DFT results

Compound, Symmetry, Functional, Result
KSrCO3F, P-6m2, r²SCAN, volume of the conventional unit cell (7 atoms) 112.3 Å³
Li6PO5Br, F-43m, r²SCAN+D4, cell volume V (52 atoms) 559.6 Å³
AgGa4GeSb3, P-43m, r²SCAN+D4, unit cell volume (9 atoms) 227.8 Å³; volume per atom 25.31 Å³
ZnSnPSb, Cc, HSE06, unit-cell volume (Z = 4) 428.5 Å³; volume per atom 26.78 Å³
CaTi2S5, C2, HSE06, unit-cell volume (Z = 6) 1031 Å³; volume per atom 21.47 Å³
SmCo2Al3, P6/mmm, PBEsol, volume of the conventional unit cell (Z = 1) 94.69 Å³; volume per atom 15.78 Å³
ordered Ta0.5Nb0.5O2, I41/a, r²SCAN, unit cell volume 1125 Å³; number of atoms in the cell 96; volume per atom 11.72 Å³
Ti2GeSi, P21/m, r²SCAN, unit-cell volume 122.7 Å³; number of formula units Z 2
CaV2O4, Pnma, r²SCAN+rVV10, cell volume V 291.5 Å³; number of formula units Z 4; volume per atom 10.41 Å³
CuAgAl10, C2/m, optPBE-vdW, unit-cell volume (24 atoms) 392.6 Å³; volume per atom 16.36 Å³
Y2MgZrO6, P21/c, r²SCANh, cell volume 242.6 Å³; number of formula units Z 2
ScNb2Si2, P4/mbm, r²SCAN, cell volume 164.4 Å³; number of formula units Z 2; volume per atom 16.44 Å³
NbN, Fm-3m, PW91, unit cell volume (Z = 4) 88.58 Å³
Heusler TiPd2Sn, Fm-3m, r²SCAN-L, cell volume (Z = 4) 268.4 Å³; volume per atom 16.78 Å³
CrPdPt, P4/mmm, PBE, volume of the unit cell (Z = 4) 176.3 Å³; volume per atom 14.69 Å³
CdSTe4, Pmn21, MACE-MPA-0 (machine-learned potential), volume of the unit cell (12 atoms) 394.0 Å³
BaLaHf2O6, P4/mmm, optPBE-vdW, cell volume V (Z = 1) 145.2 Å³
Cu2CdSnSe2S2, Fmm2, r²SCAN+D3(BJ)+SOC, cell volume V (32 atoms) 717.2 Å³
Nb2PtC, P63/mmc, r²SCAN, unit cell volume 114.6 Å³; number of atoms in the cell 8
Al2B2AsBi3, C2, PBEsol, cell volume (Z = 2) 374.4 Å³
Nb5TaGe4, P4/m, SevenNet-l3i5 (machine-learned potential), unit-cell volume 170.0 Å³; number of formula units Z 1
La2Zn3Al, Cm, r²SCAN+SOC, unit cell volume 270.7 Å³; number of atoms in the cell 12
BiAs7Se12, Pm, r²SCAN, unit-cell volume (Z = 1) 537.7 Å³
Ni2MnCl6, C2/m, r²SCAN+U+rVV10, unit cell volume (18 atoms) 376.9 Å³
C14H4O12, P-1, r²SCAN+D3(BJ), unit cell volume 306.3 Å³; number of formula units Z 1
AgCuAs2Te2, Pmn21, PET-OMat-S (machine-learned potential), conventional cell volume (Z = 2) 329.9 Å³
MgIn2S4, R-3m, r²SCAN+rVV10, unit cell volume (hexagonal axes) 446.0 Å³; number of formula units Z 3
Sc6Ni3Zn3BC2, C2/m, PBEsol, cell volume (30 atoms) 453.6 Å³
CoRu3Sb9Te3, R3, r²SCAN, cell volume V (hexagonal axes) 1193 Å³; number of atoms in the cell 48
SiC, P-6m2, non-SCC DFTB (tight binding), cell volume V 23.26 Å³; number of formula units Z 1; volume per atom 11.63 Å³
Cs2Sr2(CO3)3, I213, r²SCAN+rVV10, unit cell volume 993.9 Å³; number of atoms in the cell 64
Pt3Cu2, R-3m, MACE-MPA-0 (machine-learned potential), unit cell volume (hexagonal axes) 216.7 Å³; number of formula units Z 3